{"compound": "EuZrS3", "space_group": "Pnma", "method": "DFT-r2SCAN", "largest sphere-integrated spin magnetic moment [μ_B]": 6.72, "altermagnetic stabilisation energy, min E_other − min E_AM [meV per magnetic atom]": -3.6}
{"compound": "NaCrP2O7 (sodium chromium pyrophosphate)", "space_group": "P2_1/c", "method": "r2SCAN+U", "largest sphere-integrated spin magnetic moment [μ_B]": 2.41, "mean spin-splitting energy over the uppermost 1 eV of the occupied bands [eV]": 0.010, "average spin splitting within 1 eV above the conduction band minimum [eV]": 0.011, "altermagnetic stabilisation energy, min E_other − min E_AM [meV per magnetic atom]": 0.1}
{"compound": "TlCaMnCl5", "space_group": "C2/c", "method": "r2SCAN+U+rVV10", "largest sphere-integrated spin magnetic moment [μ_B]": 4.35}
{"compound": "Ni(VO)2(PO4)2", "space_group": "P2_1/c", "method": "r2SCAN+U", "largest sphere-integrated spin magnetic moment [μ_B]": 1.70, "altermagnetic stabilisation energy, min E_other − min E_AM [meV per magnetic atom]": -1.5}
{"compound": "CoRu2Ga3", "space_group": "P4/mmm", "method": "DFT-r2SCAN", "largest sphere-integrated spin magnetic moment [μ_B]": 0.89}
{"compound": "Zr6VBi2", "space_group": "P-62m", "method": "DFT-r2SCAN", "largest sphere-integrated spin magnetic moment [μ_B]": 1.30}
{"compound": "V3PdAu", "space_group": "I4mm", "method": "DFT-r2SCAN", "largest sphere-integrated spin magnetic moment [μ_B]": 1.40}
{"compound": "KSrRhO3", "space_group": "C2/m", "method": "DFT-r2SCAN", "largest sphere-integrated spin magnetic moment [μ_B]": 1.00}
{"compound": "Cr(C3H6O)2(SCN)2", "space_group": "P-1", "method": "r2SCAN+rVV10", "largest sphere-integrated spin magnetic moment [μ_B]": 2.91}
{"compound": "La3AgFe4O12", "space_group": "Pm", "method": "r2SCAN+U", "largest sphere-integrated spin magnetic moment [μ_B]": 3.70, "altermagnetic stabilisation energy, min E_other − min E_AM [meV per magnetic atom]": -0.3}
{"compound": "Cr4AlSiC2", "space_group": "P-6m2", "method": "DFT-r2SCAN", "largest sphere-integrated spin magnetic moment [μ_B]": 1.31, "altermagnetic stabilisation energy, min E_other − min E_AM [meV per magnetic atom]": -120}
{"compound": "Tl2Ra2Cu2HgO8", "space_group": "I4mm", "method": "r2SCAN+U", "largest sphere-integrated spin magnetic moment [μ_B]": 0.60}